DFT results

| compound | symmetry | theory | remark | result |
|---|---|---|---|---|
| BiHgF8 | P-1 | HSE06+D3 | - | cell volume V 334.4 Å³; number of formula units Z 2 |
| Al<sub>3</sub>GaO<sub>6</sub> | No. 7 | DFT-PBEsol | - | unit cell volume 172.5 Å³; number of formula units Z 2; volume per atom 8.623 Å³ |
| Na<sub>2</sub>Li<sub>2</sub>Mg<sub>2</sub>Sn<sub>6</sub>B<sub>9</sub>N<sub>9</sub>Se<sub>16</sub> | No. 187 | r2SCAN+rVV10 | - | unit cell volume (46 atoms) 867.6 Å³ |
| MoTeS | No. 186 | HSE06+D3 | - | volume of the conventional unit cell (Z = 2) 116.4 Å³ |
| Y<sub>2</sub>MnPt<sub>3</sub>Si<sub>4</sub> | No. 115 | SevenNet-0 (machine-learned potential) | - | volume of the unit cell 170.2 Å³; number of atoms in the cell 10 |
| LaCu<sub>2</sub>Sb<sub>2</sub> | No. 129 | r2SCAN+rVV10 | - | unit cell volume (10 atoms) 216.4 Å³ |
| rutile tungsten dioxide | - | DFT-PBE | - | cell volume (Z = 2) 67.59 Å³; volume per atom 11.26 Å³ |
| Rb<sub>4</sub>Ce<sub>3</sub>ScTe<sub>8</sub> | No. 166 | r2SCAN+rVV10 | - | cell volume V (hexagonal axes, Z = 3) 1837 Å³; volume per atom 38.28 Å³ |
| Sc4Rh3Ir | P4/mmm | DFT (r2SCAN) | - | cell volume V (Z = 1) 132.3 Å³; volume per atom 16.54 Å³ |
| AlIn<sub>3</sub>PAs<sub>2</sub>Sb | No. 6 | DFT-PBE | - | cell volume V 229.7 Å³; number of atoms in the cell 8 |
| Zr2RuCo | R-3m | PET-OMat-S (machine-learned potential) | not the ground state | cell volume (hexagonal axes) 203.9 Å³; number of formula units Z 3; volume per atom 16.99 Å³ |
| Cd<sub>2</sub>PbO<sub>4</sub> | No. 139 | SevenNet-l3i5 (machine-learned potential) | - | unit cell volume (Z = 2) 215.8 Å³; volume per atom 15.42 Å³ |
| NbRu<sub>2</sub>Fe | No. 139 | DFT (r2SCAN) | - | cell volume V 116.5 Å³; number of formula units Z 2 |
| W<sub>4</sub>GaS<sub>8</sub> | No. 216 | PET-MAD-S 1.6 (machine-learned potential) | - | conventional cell volume (Z = 4) 922.2 Å³ |
| Mg<sub>3</sub>CdNi<sub>2</sub>Te<sub>6</sub> | No. 6 | DFT-PBE | - | volume of the conventional unit cell (12 atoms) 369.9 Å³ |
| Hf<sub>3</sub>Zr<sub>2</sub>N<sub>6</sub> | No. 12 | DFT (r2SCAN) | - | cell volume V 276.8 Å³; number of atoms in the cell 22 |
| Ni12CuB5 | Immm | DFT (r2SCAN) | - | volume of the unit cell (Z = 2) 325.8 Å³ |
| CrB-type HfAl | - | DFT (r2SCAN) | - | unit cell volume 150.3 Å³; number of formula units Z 4 |
| α-AgGaO2 | R-3m | r2SCAN+D3(BJ) | - | unit cell volume (hexagonal axes, 12 atoms) 142.0 Å³; volume per atom 11.84 Å³ |
| Cu6Cd6Al5GeS18 | Pm | HSEsol | - | unit cell volume (72 atoms) 1459 Å³ |
| BaCaZr2O6 | Amm2 | rigid-ion Morse (force field) | - | volume of the unit cell 288.9 Å³; number of atoms in the cell 20 |
| Y<sub>3</sub>GaO<sub>6</sub> | No. 36 | MACE-MPA-0+D3(BJ) (machine-learned potential) | - | volume of the conventional unit cell 537.3 Å³; number of formula units Z 4 |
| Sc<sub>2</sub>In<sub>2</sub>Se | No. 166 | DFT (r2SCAN) | - | volume of the conventional unit cell (hexagonal axes) 359.8 Å³; number of atoms in the cell 15 |
| BaAu2P2 | I4/mmm | PET-OMAD-S (machine-learned potential) | - | unit-cell volume 204.1 Å³; number of formula units Z 2; volume per atom 20.41 Å³ |
| InZrSbO<sub>6</sub> | No. 4 | r2SCAN+rVV10 | - | unit cell volume (72 atoms) 866.2 Å³ |
| NdCoAl<sub>4</sub> | No. 51 | DFT (r2SCAN) | - | conventional cell volume (12 atoms) 210.4 Å³ |
| Gd<sub>2</sub>Mo<sub>2</sub>O<sub>7</sub> | No. 12 | CHGNet 0.3.0 (machine-learned potential) | - | unit cell volume (22 atoms) 366.2 Å³ |
| BaHg2Pb2 | I4/mmm | DFT-PBEsol | - | cell volume 306.2 Å³; number of atoms in the cell 10 |
| CdZn3S4 | P-43m | r2SCAN+rVV10 | - | conventional cell volume 165.3 Å³; number of atoms in the cell 8 |
| Ta<sub>2</sub>NbB<sub>4</sub> | No. 1 | hybrid DFT (HSE06) | - | unit-cell volume (Z = 2) 144.0 Å³ |
| Pt2TiS6 | P-31m | r2SCAN+rVV10 | - | cell volume V 349.9 Å³; number of atoms in the cell 18 |
| MgLaLuO<sub>4</sub> | No. 107 | DFT-PBEsol | - | cell volume V 173.6 Å³; number of atoms in the cell 14 |